- Hf2NbMn3 (No. 38): r²SCAN (remark: the magnetic order is undecided) net magnetic moment 0.0 μB per atom
- FeZn (P4/mmm): r²SCAN net magnetic moment 1.3 μB per atom
- MnMoIr6 (No. 187), magnetic configuration: parallel: rMS-RPBEl net magnetic moment 0.3 μB per atom
- Rb16Fe15VF48 (No. 69): r2SCAN+U net magnetic moment 0.1 μB per atom
- MgCo3In2 (No. 123): r²SCAN net magnetic moment 0.0 μB per atom
- Na2MnCr2Se6 (No. 12): r²SCAN (remark: the magnetic order is undecided) net magnetic moment 0.8 μB per atom
- Rb4Ag3NpBr12 (Im-3m): r2SCAN+U net magnetic moment 0.0 μB per atom
- MgZn2F6 (No. 136): GGA-PBEsol net magnetic moment 0.0 μB per atom
- La3CuAu (No. 63): r²SCAN net magnetic moment 0.0 μB per atom
- MnFe5In4 (No. 123): PBEsol+SOC net magnetic moment 1.2 μB per atom
- ZrTiNi (No. 62): r²SCAN net magnetic moment 0.0 μB per atom
- LaGdCuTiO6 (No. 2): r2SCAN+U net magnetic moment 0.0 μB per atom
- AcSbS3 (No. 19): r2SCAN+rVV10 net magnetic moment 0.0 μB per atom
- (11-20) perovskite LaNiO3 surface (No. 167), 8.1 Å thin film: AM05 net magnetic moment 0.1 μB per atom
- olivine-type Ca2SnS4: HSE06 net magnetic moment 0.0 μB per atom
- UTeBr3 (No. 13): r2SCAN+rVV10 net magnetic moment 0.4 μB per atom